{"compound": "beta-silicon nitride", "space_group": "No. 176", "system": "P_Si–Oᵢ center", "method": "hybrid DFT (HSE06)", "remark": "the host may rearrange around P_Si–O_i(-3); shallow levels aren't counted", "lowest stable net charge [e]": -3}